Calculated properties

r²SCAN + SOC predicts that electrons in the conduction band of orthorhombic Ba₄P₂O (Cmce) has a max. power factor/τ (T = 300 K) of 3.6 ×10¹⁰ W/(m K² s) and a max. power factor/τ (T = 600 K) of 9.1 ×10¹⁰ W/(m K² s).

HSE06 + SOC predicts that electrons in the conduction band of monoclinic Zn₃TeS₂ (Cc) has a max. power factor/τ (T = 300 K) of 1.7 ×10¹⁰ W/(m K² s), a max. power factor/τ (T = 600 K) of 4.5 ×10¹⁰ W/(m K² s) and a max. power factor/τ (T = 900 K) of 8.1 ×10¹⁰ W/(m K² s).

DFT-HSE06 gives hole-type charge carriers in rhombohedral NdRbO₂ (R3̄m) a max. power factor/τ (T = 300 K) of 58 ×10¹⁰ W/(m K² s), a max. power factor/τ (T = 600 K) of 69 ×10¹⁰ W/(m K² s) and a max. power factor/τ (T = 900 K) of 69 ×10¹⁰ W/(m K² s).

r²SCAN + SOC gives holes in SrZnO2 (P3121) a max. power factor/τ (T = 300 K) of 14 ×10¹⁰ W/(m K² s), a max. power factor/τ (T = 600 K) of 22 ×10¹⁰ W/(m K² s) and a max. power factor/τ (T = 900 K) of 23 ×10¹⁰ W/(m K² s).

r²SCAN + SOC gives hole-type charge carriers in monoclinic GaAgSeS (Cc) a (PF/τ)_max (300 K, abs(S) ≥ 100 μV/K) of 10 ×10¹⁰ W/(m K² s).

r²SCAN + SOC predicts that hole-type charge carriers in o-MgB₁₂C₂ has a (PF/τ)_max (300 K, abs(S) ≥ 100 μV/K) of 19 ×10¹⁰ W/(m K² s).

r²SCAN + SOC predicts that electrons in AgAuTeSe3 (P21/m) (remark: The undoped crystal's own electrons and holes change the coefficient by 10 μV/K or more up to 10¹⁹ per cm³ at 300 K, up to 10²⁰ at 600 K and up to 10²⁰ at 900 K, and the second set's often at heavier doping and lower temperature too. Those values, of which some even have their sign reversed, hang on the overlap, and on giving electrons and holes the same relaxation time. r2SCAN can close a real gap. HSE06 gives these bands a gap of 0.28 eV) has a max. power factor/τ (T = 300 K) of 8.7 ×10¹⁰ W/(m K² s), a max. power factor/τ (T = 600 K) of 25 ×10¹⁰ W/(m K² s) and a max. power factor/τ (T = 900 K) of 38 ×10¹⁰ W/(m K² s).

r²SCAN + SOC predicts that hole-type charge carriers in orthorhombic ZrInCuSe₂S (Cmcm) (remark: The undoped crystal's own electrons and holes change the coefficient by 10 μV/K or more up to 10¹⁸ per cm³ at 600 K and up to 10¹⁹ at 900 K, and the second set's often at heavier doping and lower temperature too. Those values hang on the gap, and on giving electrons and holes the same relaxation time. r2SCAN usually makes a gap too narrow. HSE06 gives these bands a gap of 0.79 eV) has a max. power factor/τ (T = 300 K) of 5.6 ×10¹⁰ W/(m K² s), a max. power factor/τ (T = 600 K) of 17 ×10¹⁰ W/(m K² s) and a max. power factor/τ (T = 900 K) of 32 ×10¹⁰ W/(m K² s).

r²SCAN + SOC gives hole-type charge carriers in monoclinic Ga₃AsTeSe₂ (Cm) (remark: The undoped crystal's own electrons and holes change the coefficient by 10 μV/K or more up to 10¹⁸ per cm³ at 600 K and up to 10¹⁹ at 900 K, and the second set's often at heavier doping and lower temperature too. Those values, of which some even have their sign reversed, hang on the gap, and on giving electrons and holes the same relaxation time. r2SCAN usually makes a gap too narrow. HSE06 gives these bands a gap of 0.85 eV) a max. power factor/τ (T = 300 K) of 6.4 ×10¹⁰ W/(m K² s), a max. power factor/τ (T = 600 K) of 16 ×10¹⁰ W/(m K² s) and a max. power factor/τ (T = 900 K) of 23 ×10¹⁰ W/(m K² s).

r²SCAN + SOC predicts that hole-type charge carriers in grumiplucite (HgBi₂S₄) (C2/m) (remark: The undoped crystal's own electrons and holes change the coefficient by 10 μV/K or more up to 10¹⁸ per cm³ at 900 K, and the second set's often at heavier doping and lower temperature too. Those values hang on the gap, and on giving electrons and holes the same relaxation time. r2SCAN usually makes a gap too narrow. HSE06 gives these bands a gap of 1.35 eV) has a max. power factor/τ (T = 300 K) of 11 ×10¹⁰ W/(m K² s), a max. power factor/τ (T = 600 K) of 26 ×10¹⁰ W/(m K² s) and a max. power factor/τ (T = 900 K) of 37 ×10¹⁰ W/(m K² s).

HSE06 + SOC gives electrons in the conduction band of tetragonal SnCdAg₂S₄ (I4̄2m) a max. power factor/τ (T = 300 K) of 1.6 ×10¹⁰ W/(m K² s), a max. power factor/τ (T = 600 K) of 4.4 ×10¹⁰ W/(m K² s) and a max. power factor/τ (T = 900 K) of 7.9 ×10¹⁰ W/(m K² s).

HSE06 + SOC predicts that electrons in the conduction band of KCl has a max. power factor/τ (T = 300 K) of 2.8 ×10¹⁰ W/(m K² s), a max. power factor/τ (T = 600 K) of 7.7 ×10¹⁰ W/(m K² s) and a max. power factor/τ (T = 900 K) of 14 ×10¹⁰ W/(m K² s).

HSE06 + SOC predicts that hole-type charge carriers in orthorhombic AuTe₂I (Pmma) has a max. power factor/τ (T = 600 K) of 6.4 ×10¹⁰ W/(m K² s) and a max. power factor/τ (T = 900 K) of 14 ×10¹⁰ W/(m K² s).

HSE06 + SOC gives hole-type charge carriers in orthorhombic Mg₂OS (Pmmn) a max. power factor/τ (T = 300 K) of 19 ×10¹⁰ W/(m K² s), a max. power factor/τ (T = 600 K) of 36 ×10¹⁰ W/(m K² s) and a max. power factor/τ (T = 900 K) of 52 ×10¹⁰ W/(m K² s).

HSE06 + SOC predicts that holes in Rb2TeI6 (Fm-3m) has a max. power factor/τ (T = 300 K) of 15 ×10¹⁰ W/(m K² s), a max. power factor/τ (T = 600 K) of 25 ×10¹⁰ W/(m K² s) and a max. power factor/τ (T = 900 K) of 29 ×10¹⁰ W/(m K² s).

HSE06 + SOC predicts that electrons in the conduction band of orthorhombic InZnBiS₄ (Imma) has a (PF/τ)_max (300 K, abs(S) ≥ 100 μV/K) of 2.1 ×10¹⁰ W/(m K² s), a (PF/τ)_max (600 K, abs(S) ≥ 100 μV/K) of 7.6 ×10¹⁰ W/(m K² s) and a (PF/τ)_max (900 K, abs(S) ≥ 100 μV/K) of 18 ×10¹⁰ W/(m K² s).